Calculated properties

* GaAlSe5 in I-4: r2SCAN meta-GGA volume of the conventional unit cell (14 atoms) 354.0 Å³
* GaNi2Y2 in Immm: r2SCAN meta-GGA volume of the conventional unit cell 183.7 Å³, number of atoms in the cell 10
* WGeO4 in Pnna: r2SCAN meta-GGA volume of the conventional unit cell 316.0 Å³, number of formula units Z 4
* ScRhF6 in R-3: r2SCAN meta-GGA volume of the conventional unit cell (hexagonal axes) 316.8 Å³, number of atoms in the cell 24, volume per atom 13.20 Å³
* Pt3Si2 in Cmcm: PET-OMat-S (machine-learned potential) volume of the conventional unit cell (Z = 4) 304.6 Å³
* W4As in P4/nmm: r2SCAN meta-GGA volume of the conventional unit cell (10 atoms) 169.2 Å³
* CuK5SbAs in R3m: HSE06 hybrid DFT volume of the conventional unit cell (hexagonal axes) 814.6 Å³, number of atoms in the cell 24, volume per atom 33.94 Å³
* Rh2Ca3H9 in P-3m1: DFT (PBEsol) volume of the conventional unit cell (Z = 1) 138.2 Å³
* CaRuB4 in Pbam: r2SCAN meta-GGA volume of the conventional unit cell (Z = 4) 242.6 Å³, volume per atom 10.11 Å³
* Sr2LaInTe4 in P2/m: mBEEF volume of the conventional unit cell (8 atoms) 301.5 Å³
* rock salt vanadium carbide in Fm-3m: PET-MAD-S 1.6 (machine-learned potential) volume of the conventional unit cell (Z = 4) 71.19 Å³
* Sc5Sn3 in P63/mcm: DFT (PBEsol) volume of the conventional unit cell (Z = 2) 361.8 Å³